Simulation summary

Within HSE06, a H interstitial adjacent to Al substituting for Hf (H<sub>i</sub>–Al<sub>Hf</sub>) in HfZrO<sub>4</sub> (space group Pc) (atomically ordered alloy) (remark: the host may rearrange around Al_Hf(+1)) is found to have an association energy (Fermi level at the host's own trapped hole's level, isolated defects minus complex) of 0.11 eV. An O vacancy adjacent to As substituting for Si (V<sub>O</sub>–As<sub>Si</sub>) in alpha-quartz SiO<sub>2</sub> (space group P3<sub>2</sub>21) was studied in r²SCAN (remark: the host may rearrange around As_Si–v_O(+1)), where its association energy (As<sub>Si</sub><sup>•</sup> + V<sub>O</sub><sup>×</sup> -> (As<sub>Si</sub>–V<sub>O</sub>)<sup>•</sup>, isolated defects minus complex) equals 2.88 eV. C substituting for N adjacent to Be substituting for Al (C<sub>N</sub>–Be<sub>Al</sub>) in wurtzite AlN (space group P6<sub>3</sub>mc) was studied in HSE06, where its association energy (Be<sub>Al</sub><sup>×</sup> + C<sub>N</sub><sup>×</sup> -> (Be<sub>Al</sub>–C<sub>N</sub>)<sup>×</sup>, isolated defects minus complex) equals 1.14 eV, its association energy (Be<sub>Al</sub>′ + C<sub>N</sub><sup>×</sup> -> (Be<sub>Al</sub>–C<sub>N</sub>)′, isolated defects minus complex) equals 0.39 eV and its association energy (Be<sub>Al</sub>′ + C<sub>N</sub>′ -> (Be<sub>Al</sub>–C<sub>N</sub>)′′, isolated defects minus complex) equals -0.82 eV. N substituting for O adjacent to F substituting for O (N<sub>O</sub>–F<sub>O</sub>) in m-HfO<sub>2</sub> was studied in r²SCAN, where its association energy (F<sub>O</sub><sup>•</sup> + N<sub>O</sub><sup>••••</sup> -> (F<sub>O</sub>–N<sub>O</sub>)<sup>•••••</sup>, isolated defects minus complex) equals -0.71 eV, its association energy (F<sub>O</sub><sup>•</sup> + N<sub>O</sub><sup>••</sup> -> (F<sub>O</sub>–N<sub>O</sub>)<sup>•••</sup>, isolated defects minus complex) equals -0.31 eV and its association energy (F<sub>O</sub><sup>•</sup> + N<sub>O</sub>′ -> (F<sub>O</sub>–N<sub>O</sub>)<sup>×</sup>, isolated defects minus complex) equals 0.36 eV. Within r²SCAN, Si on Ga's site next to Ti on Ga's site in β-Ga2O3 (space group C2/m) is found to have an association energy (Si<sub>Ga</sub><sup>•</sup> + Ti<sub>Ga</sub><sup>•</sup> -> (Si<sub>Ga</sub>–Ti<sub>Ga</sub>)<sup>••</sup>, isolated defects minus complex) of -0.26 eV and an association energy (Si<sub>Ga</sub><sup>•</sup> + Ti<sub>Ga</sub><sup>×</sup> -> (Si<sub>Ga</sub>–Ti<sub>Ga</sub>)<sup>•</sup>, isolated defects minus complex) of 0.02 eV. Within HSE06, N substituting for O adjacent to Hf substituting for Al (N<sub>O</sub>–Hf<sub>Al</sub>) in alpha-Al<sub>2</sub>O<sub>3</sub> (remark: Hf_Al–N_O(+4) may not be converged; N_O(+4) may not be converged) is found to have an association energy (Fermi level at the valence band maximum, isolated defects minus complex) of -1.46 eV. Within r²SCAN, N substituting for C adjacent to B substituting for C (N<sub>C</sub>–B<sub>C</sub>) in 3C-SiC is found to have an association energy (B<sub>C</sub><sup>×</sup> + N<sub>C</sub><sup>•</sup> -> (B<sub>C</sub>–N<sub>C</sub>)<sup>•</sup>, isolated defects minus complex) of 0.14 eV and an association energy (B<sub>C</sub>′ + N<sub>C</sub><sup>•</sup> -> (B<sub>C</sub>–N<sub>C</sub>)<sup>×</sup>, isolated defects minus complex) of 0.50 eV.